Simulation summary

InSb2Se (#8) was studied in r2SCAN+rVV10, where its bulk modulus equals 33 GPa. Within r2SCAN, CaCo2MnO6 (#8) is found to have a bulk modulus of 126 GPa. LaCu2MnFeTc3O12 (P1) was studied in r2SCAN+U+rVV10, where its bulk modulus equals 218 GPa. Within r2SCAN, Ti2CdC (P63/mmc) is found to have a bulk modulus of 124 GPa. Within r2SCAN, Y2Pd3AgAl4 (P-4m2) is found to have a bulk modulus of 109 GPa. Pd4Au3 (R-3m) was studied in PBEsol, where its bulk modulus equals 190 GPa. SrCuScTe3 (#63) was studied in r2SCAN, where its bulk modulus equals 44 GPa. BaZn3Sn4O12 (#204) was studied in r2SCAN, where its bulk modulus equals 188 GPa. La8SbAs3Te4 (#166) was studied in r2SCAN+rVV10, where its bulk modulus equals 64 GPa. TiTa4Fe5 (#123) was studied in r2SCAN, where its bulk modulus equals 191 GPa. Y8Zn2Ga (#12) was studied in r2SCAN, where its bulk modulus equals 50 GPa. GeSb4Se4 (P-3m1) was studied in r2SCAN+rVV10, where its bulk modulus equals 35 GPa. Within r2SCAN, Ca2NiCuGa (#44) is found to have a bulk modulus of 58 GPa. Within r2SCAN, Dy3WO6(BO3) (#173) is found to have a bulk modulus of 138 GPa. skutterudite rhodium triantimonide was studied in MS2, where its bulk modulus equals 100 GPa. Measurements on it find a bulk modulus of 95 GPa (skutterudite). Zr3VO (#221) was studied in HSE06, where its bulk modulus equals 157 GPa.